Simulation summary

## Cu2InBSe4 (I-42m)
hybrid HSE06, quasi-harmonic to first order, at constant pressure, with the electrons' part, if any results
constant-pressure heat capacity C_p at 300 K (HSE06): 182.4 J/(mol K)

## CuInSnSe4 (Imma, No. 74)
hybrid HSE06, quasi-harmonic to first order, at constant pressure, with the electrons' part, if any results
constant-pressure heat capacity C_p at 300 K (HSE06): 170.8 J/(mol K)

## CaFe2O4 (Pnma)
hybrid HSE06, quasi-harmonic to first order, at constant pressure, with the electrons' part, if any results
constant-pressure heat capacity C_p at 300 K (HSE06): 141.4 J/(mol K)
lab value: heat capacity 150.2 J/(mol K) (298 K)

## ZnWN2 (R3m, No. 160)
hybrid HSE06, quasi-harmonic to first order, at constant pressure, with the electrons' part, if any results
constant-pressure heat capacity C_p at 300 K (HSE06): 72.8 J/(mol K)

## NiF2 (Pbcn, No. 60)
hybrid HSE06, quasi-harmonic to first order, at constant pressure, with the electrons' part, if any results
constant-pressure heat capacity C_p at 300 K (HSE06): 63.9 J/(mol K)
lab value: NiF2 (P42/mnm): heat capacity 15.31 cal/(mol K) (298 K)

## olivine-type Mn2SiS4
hybrid HSE06, quasi-harmonic to first order, at constant pressure, with the electrons' part, if any results
constant-pressure heat capacity C_p at 300 K (HSE06): 155.4 J/(mol K)